FrRhF<sub>4</sub> (space group C2/c, monoclinic) by r²SCAN => unit cell volume (Z = 4) 408.2 Å³
Fe<sub>3</sub>Si<sub>4</sub>O<sub>10</sub>(OH)<sub>2</sub> (space group P1, triclinic) by r2SCAN+U+rVV10 => unit cell volume (Z = 1) 230.8 Å³
CsC (space group P-62m, hexagonal) by PBEsol => unit cell volume 363.7 Å³, number of atoms in the cell 12
copper indium ditelluride (space group I-42d, tetragonal) by r²SCAN => unit cell volume (16 atoms) 485.0 Å³
MnWSb<sub>2</sub> (space group P-3m1, trigonal) by PET-OMat-S (machine-learned potential) => unit cell volume (Z = 1) 84.38 Å³
InGaSeTe (space group Amm2, orthorhombic) by MACE-MPA-0 (machine-learned potential) => unit cell volume 943.9 Å³, number of atoms in the cell 32, volume per atom 29.50 Å³
LiTaOsPb (space group F-43m, cubic) by PET-OMat-S+D3(BJ) (machine-learned potential) => unit cell volume (Z = 4) 260.0 Å³
Ta<sub>4</sub>Fe<sub>4</sub>Bi<sub>3</sub>Sb (space group P-43m, cubic) by r²SCAN => unit cell volume 217.0 Å³, number of formula units Z 1
Ag<sub>5</sub>Sn<sub>2</sub> (space group P4/mmm, tetragonal) by r²SCAN => unit cell volume 143.1 Å³, number of atoms in the cell 7, volume per atom 20.44 Å³
Pd<sub>3</sub>In (space group P6<sub>3</sub>/mmc, hexagonal) by r2SCAN+rVV10 => unit cell volume (8 atoms) 126.3 Å³
Sr<sub>3</sub>AlO (space group Pm-3m, cubic) by MACE-MPA-0 (machine-learned potential) => unit cell volume 138.4 Å³, number of formula units Z 1
CuMg<sub>2</sub>AlS<sub>4</sub> (space group Pmn2<sub>1</sub>, orthorhombic) by r²SCAN => unit cell volume (16 atoms) 328.2 Å³, volume per atom 20.51 Å³